First-principles data

TiO(SO4)·H2O (space group P-1, no. 2) by DFT (r2SCAN) → total magnetic moment per formula unit 0.00 μB
GdCu4Ga8 intermetallic (space group Fmmm, no. 69) by PBE+U → total spin moment 0.00 μB/formula unit
Ca3Bi2O (calcium bismuth oxide) (space group Pbam, no. 55) by r2SCAN+rVV10 → total spin moment 0.00 μB per formula unit
Fe4Co4PtNi intermetallic (space group Amm2, no. 38) by mBEEF (remark: another spin order may be lower) → magnetic moment 19.43 μB/formula unit
TiGaF6 (space group R-3) by DFT-LDA → total magnetic moment 1.00 μB per formula unit
MoIn15As16 (molybdenum indium arsenide) (space group Fmm2, no. 42) by HSEsol → net magnetic moment 2.75 μB per formula unit
IrTeI (space group C2/m, no. 12) by r2SCAN+D4 → magnetic moment 0.00 μB per formula unit
LaGdAl4 intermetallic (space group F-43m, no. 216) by DFT (r2SCAN) → magnetic moment per formula unit 7.77 μB
Au16Zr36SiC18P (space group Pm, no. 6) by DFT (r2SCAN) → net moment 0.00 μB/formula unit
ReRuB4 (rhenium ruthenium boride) (space group P-6m2, no. 187) by DFT (r2SCAN) → total spin moment 0.00 μB per formula unit
LuSn2NbO6 (space group R3m) by DFT (r2SCAN) → net magnetic moment 0.00 μB per formula unit
CsNdTe2 (cesium neodymium telluride) (space group R-3m, no. 166) by hybrid DFT (HSE06) (remark: 4f moments left out) → total spin moment 0.00 μB per formula unit
KTaSe2 (space group P63/mmc) by hybrid DFT (HSE06) → net magnetic moment 0.00 μB per formula unit
Mn2FeNi intermetallic (space group P4/mmm, no. 123) by DFT (PBE) → magnetic moment per formula unit 7.55 μB
Co5Be3GeSi (space group P4/nmm) by DFT (r2SCAN) (remark: the magnetic order is undecided) → total magnetic moment per formula unit 0.05 μ_B
Pb2YAgTe4 (lead yttrium silver telluride) (space group Cmmm, no. 65) by r2SCAN+rVV10 → net magnetic moment 0.00 μB per formula unit